DFT results

DFT-r2SCAN predicts that Rh3Pd2AgSe8 (space group R3m) has an absorption of a small sphere in water (400 to 700 nm) of 15 μm²/μm³ and an absorption of a small sphere in water (700 to 1350 nm) of 5.4 μm²/μm³.
DFT-r2SCAN gives WNbZr (space group Imma) an absorption of a small sphere in water (400 to 700 nm) of 10 μm²/μm³ and an absorption of a small sphere in water (700 to 1350 nm) of 4.1 μm²/μm³.
r²SCAN+rVV10 predicts that NiSbTe3 (space group C2/m) has an absorption of a small sphere in water (400 to 700 nm) of 14 μm²/μm³ and an absorption of a small sphere in water (700 to 1350 nm) of 4.4 μm²/μm³.
DFT-r2SCAN gives ScAsS (space group P4/nmm) an absorption of a small sphere in water (400 to 700 nm) of 16 μm²/μm³ and an absorption of a small sphere in water (700 to 1350 nm) of 5.8 μm²/μm³.
DFT-r2SCAN gives AlPd6Ba2P (space group R-3m) an absorption of a small sphere in water (400 to 700 nm) of 18 μm²/μm³ and an absorption of a small sphere in water (700 to 1350 nm) of 5.0 μm²/μm³.
DFT-r2SCAN gives In2PdY5 (space group Pbam) an absorption of a small sphere in water (400 to 700 nm) of 23 μm²/μm³ and an absorption of a small sphere in water (700 to 1350 nm) of 6.0 μm²/μm³.
DFT-r2SCAN predicts that Ca3MgPt8 (space group R3m) has an absorption of a small sphere in water (400 to 700 nm) of 18 μm²/μm³ and an absorption of a small sphere in water (700 to 1350 nm) of 5.0 μm²/μm³.
DFT-r2SCAN predicts that GeP2 (space group Pa-3) has an absorption of a small sphere in water (400 to 700 nm) of 9.8 μm²/μm³ and an absorption of a small sphere in water (700 to 1350 nm) of 6.0 μm²/μm³.
DFT-r2SCAN gives PtY4SeS2 (space group P2/m) an absorption of a small sphere in water (400 to 700 nm) of 23 μm²/μm³ and an absorption of a small sphere in water (700 to 1350 nm) of 14 μm²/μm³.
DFT-r2SCAN predicts that CdAu2Y (space group Fm-3m) has an absorption of a small sphere in water (400 to 700 nm) of 35 μm²/μm³ and an absorption of a small sphere in water (700 to 1350 nm) of 2.4 μm²/μm³.
DFT-r2SCAN predicts that Pb3NiTm5 (space group P63/mcm) has an absorption of a small sphere in water (400 to 700 nm) of 15 μm²/μm³ and an absorption of a small sphere in water (700 to 1350 nm) of 6.3 μm²/μm³.
DFT-r2SCAN gives Ru3W (space group P-6m2) an absorption of a small sphere in water (400 to 700 nm) of 6.5 μm²/μm³ and an absorption of a small sphere in water (700 to 1350 nm) of 2.8 μm²/μm³.
DFT-r2SCAN gives YPdSi2 (space group Cmcm) an absorption of a small sphere in water (400 to 700 nm) of 17 μm²/μm³ and an absorption of a small sphere in water (700 to 1350 nm) of 7.0 μm²/μm³.
DFT-r2SCAN predicts that AuPt3LaB (space group P6/mmm) has an absorption of a small sphere in water (400 to 700 nm) of 17 μm²/μm³ and an absorption of a small sphere in water (700 to 1350 nm) of 5.4 μm²/μm³.
DFT-r2SCAN predicts that HfTaIr (space group Pmmn) has an absorption of a small sphere in water (400 to 700 nm) of 14 μm²/μm³ and an absorption of a small sphere in water (700 to 1350 nm) of 4.1 μm²/μm³.
DFT-r2SCAN predicts that ZnFeMnN (space group R3m) has an absorption of a small sphere in water (400 to 700 nm) of 16 μm²/μm³ and an absorption of a small sphere in water (700 to 1350 nm) of 5.1 μm²/μm³.
DFT-r2SCAN predicts that InAgPdNi (space group F-43m) has an absorption of a small sphere in water (400 to 700 nm) of 24 μm²/μm³ and an absorption of a small sphere in water (700 to 1350 nm) of 6.5 μm²/μm³.
DFT-r2SCAN gives La3Ni2Rh6Pt (space group R-3m) an absorption of a small sphere in water (400 to 700 nm) of 13 μm²/μm³ and an absorption of a small sphere in water (700 to 1350 nm) of 3.2 μm²/μm³.
DFT-r2SCAN predicts that Cu2MgCa (space group R-3m) has an absorption of a small sphere in water (400 to 700 nm) of 36 μm²/μm³ and an absorption of a small sphere in water (700 to 1350 nm) of 4.9 μm²/μm³.
DFT-r2SCAN gives thiospinel CoNi2S4 (space group Fd-3m) an absorption of a small sphere in water (400 to 700 nm) of 18 μm²/μm³ and an absorption of a small sphere in water (700 to 1350 nm) of 7.0 μm²/μm³.
DFT-r2SCAN predicts that Al6PtY2Si4 (space group R-3m) has an absorption of a small sphere in water (400 to 700 nm) of 13 μm²/μm³ and an absorption of a small sphere in water (700 to 1350 nm) of 5.7 μm²/μm³.
DFT-r2SCAN gives GaTi6P2 (space group P-62m) an absorption of a small sphere in water (400 to 700 nm) of 15 μm²/μm³ and an absorption of a small sphere in water (700 to 1350 nm) of 3.6 μm²/μm³.
DFT-r2SCAN predicts that Au2Ag3Y2 (space group Cmmm) has an absorption of a small sphere in water (400 to 700 nm) of 23 μm²/μm³ and an absorption of a small sphere in water (700 to 1350 nm) of 6.2 μm²/μm³.
DFT-r2SCAN predicts that IrCa2Si (space group Amm2) has an absorption of a small sphere in water (400 to 700 nm) of 18 μm²/μm³ and an absorption of a small sphere in water (700 to 1350 nm) of 5.5 μm²/μm³.
DFT-r2SCAN predicts that AlSr2O4 (space group I4/mmm) has an absorption of a small sphere in water (400 to 700 nm) of 13 μm²/μm³ and an absorption of a small sphere in water (700 to 1350 nm) of 13 μm²/μm³.
DFT-r2SCAN gives Bi4Au3Pd (space group Pmm2) an absorption of a small sphere in water (400 to 700 nm) of 14 μm²/μm³ and an absorption of a small sphere in water (700 to 1350 nm) of 3.3 μm²/μm³.
DFT-r2SCAN gives Ru2Y3 (space group P63/m) an absorption of a small sphere in water (400 to 700 nm) of 12 μm²/μm³ and an absorption of a small sphere in water (700 to 1350 nm) of 4.4 μm²/μm³.
DFT-r2SCAN gives Pd6Ca2P (space group R-3m) an absorption of a small sphere in water (400 to 700 nm) of 18 μm²/μm³ and an absorption of a small sphere in water (700 to 1350 nm) of 6.1 μm²/μm³.
DFT-r2SCAN gives Nb2Co2Zn (space group P4/mbm) an absorption of a small sphere in water (400 to 700 nm) of 8.5 μm²/μm³ and an absorption of a small sphere in water (700 to 1350 nm) of 3.7 μm²/μm³.
DFT-r2SCAN gives Ru2CrGa (space group Fm-3m) an absorption of a small sphere in water (400 to 700 nm) of 6.8 μm²/μm³ and an absorption of a small sphere in water (700 to 1350 nm) of 2.2 μm²/μm³.
DFT-r2SCAN predicts that V4Sc2Si3C3 (space group C2/c) has an absorption of a small sphere in water (400 to 700 nm) of 15 μm²/μm³ and an absorption of a small sphere in water (700 to 1350 nm) of 5.7 μm²/μm³.
DFT-r2SCAN predicts that As3P (space group Cmcm) has an absorption of a small sphere in water (400 to 700 nm) of 6.6 μm²/μm³ and an absorption of a small sphere in water (700 to 1350 nm) of 2.6 μm²/μm³.